First-principles data

Task: estimate the r2SCAN meta-GGA result for Cr4N (I41md).
Answer: total spin moment per formula unit 0.00 μB

Q: What does r2SCAN meta-GGA give for GdCu4Al8 (I4/mmm)?
A: The total spin moment per formula unit is 0.00 μB.

Q: What does r2SCAN meta-GGA give for hexagonal Na$_{3}$Be$_{2}$ZnP$_{3}$ (P-62m)?
A: The total spin moment per formula unit is 0.00 μB.

Task: estimate the HSEsol result for ThOTe (P4/nmm).
Answer: total spin moment per formula unit 0.00 μB

Task: estimate the r2SCAN meta-GGA result for half-Heusler IrMnSb (F-43m).
Answer: total spin moment per formula unit 3.31 μB

Q: What does r2SCAN meta-GGA give for hexagonal Er$_{3}$Zr$_{3}$RuPd$_{2}$ (P-62m) (remark: 4f moments left out)?
A: The total spin moment per formula unit is 0.00 μB.

Q: What does r²SCAN+U give for cubic Ac$_{2}$CoTiO$_{6}$ (Fm-3m)?
A: The total spin moment per formula unit is 0.00 μB.

Task: estimate the r²SCAN+rVV10 result for hexagonal Hf$_{2}$ZnN (P6$_{3}$/mmc).
Answer: total spin moment per formula unit 0.00 μB

Q: What does r²SCAN+rVV10 give for WFePt2 (P4/mmm) (remark: other calculations of this phase find no net moment)?
A: The total spin moment per formula unit is 3.51 μB.

Task: estimate the r2SCAN meta-GGA result for tetragonal Ba$_{3}$Yb$_{2}$O$_{5}$Te (P4/mmm) (remark: the magnetic order is undecided).
Answer: total spin moment per formula unit 0.00 μB

Task: estimate the HSE06 hybrid DFT result for tetragonal Ca$_{2}$TiO$_{4}$ (P4$_{1}$22).
Answer: total spin moment per formula unit 0.00 μB

Task: estimate the r2SCAN meta-GGA result for CaCu5-type SrCu5 (P6/mmm).
Answer: total spin moment per formula unit 0.00 μB